Computed values

r2SCAN run on orthorhombic Pd₂O₃ (palladium sesquioxide) in #65 finished: total magnetic moment = 0.04 μB per formula unit
r2SCAN+rVV10 run on 6H-B NiBa₃Sb₂O₉ (remark: in its own antiferromagnetic order) finished: total magnetic moment = 0.00 μB per formula unit
r2SCAN+D3 run on KYbW2O8 in C2/c (remark: in its own antiferromagnetic order) finished: total magnetic moment per formula unit = 0.00 μB
AM05 run on rhombohedral CoNiSe₂ in #166 finished: magnetic moment per formula unit = 0.50 μB
PBE run on orthorhombic FeZr₃B₅ in #38 finished: total spin moment = 0.00 μB/formula unit
r2SCAN run on tetragonal TiScSb in #129 finished: net moment = 0.00 μB/formula unit
r2SCAN+D4 run on 1T-platinum ditelluride finished: net magnetic moment = 0.00 μB per formula unit
r2SCAN run on trigonal HfGa₁₈Lu₁₇O₅₃N in #156 finished: total spin moment = 0.00 μB per formula unit
r2SCAN+U run on orthorhombic Cd₂NiO₅B in #55 finished: magnetic moment = 0.00 μB/formula unit
r2SCAN+rVV10 run on triclinic Fe₄Te₃Se in #1 finished: net moment per formula unit = 0.00 μB
LDA run on tetragonal Ni₃Pt₃Mn₂ in #99 (remark: another spin order may be lower) finished: net moment per formula unit = 8.47 μB
r2SCAN run on rhombohedral LaBa₂SbO₆ in #148 finished: total spin moment = 0.00 μB/formula unit